triclinic RbKB24N24(N3)2 (P1) by r2SCAN+rVV10 → net magnetic moment per formula unit 0.00 μB
tetragonal FeCo3 (P4/mmm) by GGA-PBE → net magnetic moment per formula unit 7.50 μB